r2SCAN+rVV10 gives RbTiSeS2 [P-1, No. 2] a Vzz at the Rb nucleus of 3.52 ×10²¹ V/m², a Rb-site field-gradient asymmetry parameter of 0.17, an absolute value of eQV_zz/h at the rubidium nucleus of 11.4 MHz, a position of the highest-frequency peak in the rubidium NQR spectrum of 5.71 MHz, a Vzz at the Ti nucleus of 3.08 ×10²¹ V/m² and a Ti-site field-gradient asymmetry parameter of 0.61.
r²SCAN gives Th2Fe17H3 [R-3m, No. 166] a Vzz at the Th nucleus of 6.84 ×10²¹ V/m², a Th-site field-gradient asymmetry parameter of 0.00, an absolute value of eQV_zz/h at the thorium nucleus of 514 MHz, a position of the highest-frequency peak in the thorium NQR spectrum of 154 MHz, a Vzz at the H nucleus of 0.18 ×10²¹ V/m² and a H-site field-gradient asymmetry parameter of 0.78.